First-principles data

According to r²SCAN, double perovskite Sr2NiReO6 (101) (outermost layer a half layer of Ni, subsurface O) has a local magnetic moment of the topmost Ni atoms of 1.11 Bohr magnetons and a local magnetic moment of the topmost Re atoms of 0.27 Bohr magnetons.
At the r²SCAN level, the (101) surface of Mn3Pt [I4/mmm] (ending in half a plane of Mn over Mn and Pt) shows a local magnetic moment of the topmost Mn atoms of 4.21 Bohr magnetons.
At the r²SCAN level, the (20-1) surface of Sr2Cu(AsO4)2 [C2/m] (ending in Sr over O) shows a local magnetic moment of the topmost Cu atoms of 0.68 Bohr magnetons.
At the r²SCAN level, orthorhombic Ti4InN (010) [Cmcm] (outermost layer a half layer of Ti, subsurface TiInN) shows a local magnetic moment of the topmost Ti atoms of 0.69 Bohr magnetons.
According to r2SCAN+U, orthorhombic NiSO4 (110) [Cmcm] (outermost layer O, subsurface S and 2 O) has a local magnetic moment of the topmost Ni atoms of 1.68 Bohr magnetons.
According to r2SCAN+U, the (010) surface of K2Fe(SO4)F3 [Pbcn] (ending in 2 O over S, 2 O, 2 K, F and 2 F) has a local magnetic moment of the topmost Fe atoms of 4.01 Bohr magnetons.
According to r2SCAN+U, tetragonal NiSb2O4 (110) [P42/mbc] (outermost layer O, subsurface Sb and O) has a local magnetic moment of the topmost Ni atoms of 1.69 Bohr magnetons.
According to r2SCAN+U+rVV10, triclinic C14H28CoN2O12 (011) [P-1] (outermost layer HO2, subsurface H) has a local magnetic moment of the topmost Co atoms of 2.62 Bohr magnetons.
According to r²SCAN, the (100) surface of RuO2 [Pa-3] (ending in O over Ru) has a local magnetic moment of the topmost Ru atoms of 0.68 Bohr magnetons.
At the r²SCAN level, rhombohedral ZrFe6Ge4 (0001) [R-3m] (outermost layer Ge, subsurface 3 Fe) shows a local magnetic moment of the topmost Fe atoms of 2.95 Bohr magnetons.
At the r²SCAN level, the (20-1) surface of Rb2Gd4Cu4S9 [C2/m] (ending in S over S and Cu) shows a local magnetic moment of the topmost Gd atoms of 6.94 Bohr magnetons.
At the r²SCAN level, tetragonal SmMn2Si2 (001) [I4/mmm] (outermost layer a half layer of Sm, subsurface Si) (remark: 4f moments left out) shows a local magnetic moment of the topmost Mn atoms of 3.47 Bohr magnetons.
At the r²SCAN level, tetragonal Ti2VIn (101) [P4/mmm] (outermost layer a half layer of V, subsurface Ti) shows a local magnetic moment of the topmost V atoms of 2.32 Bohr magnetons.
At the r²SCAN level, cubic CeCr2Al20 (110) [Fd-3m] (outermost layer a half layer of CrAl, subsurface 2 Al) shows a local magnetic moment of the topmost Cr atoms of 3.39 Bohr magnetons.
According to r2SCAN+rVV10, triclinic Ag(AsF6)2 (2-10) [P-1] (outermost layer 2 F (out of Ag(AsF6)2), subsurface AgAs2F10 (out of Ag(AsF6)2) and Ag(AsF6)2) has a local magnetic moment of the topmost Ag atoms of 0.56 Bohr magnetons.
At the r²SCAN level, cubic Fe2MoAl (100) [Fm-3m] (outermost layer a half layer of Fe, subsurface MoAl) shows a local magnetic moment of the topmost Fe atoms of 2.89 Bohr magnetons.
At the r²SCAN level, tetragonal BaCr2As2 (101) [I4/mmm] (outermost layer a half layer of Ba, subsurface Cr) shows a local magnetic moment of the topmost Cr atoms of 3.31 Bohr magnetons.
At the r2SCAN+U level, inverse spinel MgFe2O4 (001) [Imma] (outermost layer a half layer of Fe2O4, subsurface Fe) shows a local magnetic moment of the topmost Fe atoms of 3.49 Bohr magnetons.
At the r²SCAN level, the (100) surface of PtGaCrO6 [P42nm] (ending in 3 O over PtGaCr) shows a local magnetic moment of the topmost Cr atoms of 0.08 Bohr magnetons.
At the r²SCAN level, tetragonal Mg7Zr (103) [I4/mmm] (outermost layer a half layer of Mg, subsurface Mg and Mg) shows a local magnetic moment of the topmost Zr atoms of 0.80 Bohr magnetons.
At the r²SCAN level, rhombohedral BaIrF6 (11-20) [R-3] (outermost layer F, subsurface F, F and BaIr) shows a local magnetic moment of the topmost Ir atoms of 0.50 Bohr magnetons.
According to r²SCAN, the (100) surface of ZrMnSi [Pnma] (ending in Zr over Mn) has a local magnetic moment of the topmost Mn atoms of 3.70 Bohr magnetons.